r2SCAN run on N4 Pu1 Sm2 in Pbam finished: energy of formation = -1.50 eV per atom
r2SCAN+U+rVV10 run on Br6 Cs3 V1 in R-3c finished: energy of formation = -1.67 eV per atom
r2SCAN run on LiLaGe in P63mc finished: energy of formation = -0.77 eV per atom
RPA@r2SCAN run on A15 Cr3Ge finished: energy of formation = -0.14 eV per atom
r2SCAN run on Cs1 F8 Hg1 Pd2 in P-1 finished: energy of formation = -1.73 eV per atom
r2SCAN+rVV10 run on C10H15N3OS in P-1 finished: energy of formation = -0.16 eV per atom
HSEsol run on Cs1 Dy1 Te3 Zn1 in Cmcm finished: energy of formation = -1.29 eV per atom
LDA run on AlPSSe3 in P1 (remark: doubtful: it includes the strain energy of another functional's geometry) finished: energy of formation = -0.41 eV per atom
r2SCAN+rVV10 run on niobium trisulfide in P21/m finished: energy of formation = -0.93 eV per atom
MACE-MPA-0 (machine-learned potential) run on Al1 Ga1 Sc1 in P4/nmm finished: energy of formation = -0.49 eV per atom
r2SCAN run on Ir4 Ni1 in I4/m finished: energy of formation = 0.01 eV per atom
MS1 run on S1 Se2 Sn4 Te1 in Cmmm (remark: doubtful: it includes the strain energy of another functional's geometry) finished: energy of formation = -0.31 eV per atom
r2SCAN+rVV10 run on C8H32Mg2N2O24 in P-1 finished: energy of formation = -1.09 eV per atom
r2SCAN run on Mg4 S1 Sn2 Te5 in P3m1 finished: energy of formation = -0.77 eV per atom
r2SCAN run on Co3NiSi4 in R3 finished: energy of formation = -0.47 eV per atom
r2SCAN run on Co2 Ge2 La1 in P4/nmm finished: energy of formation = -0.46 eV per atom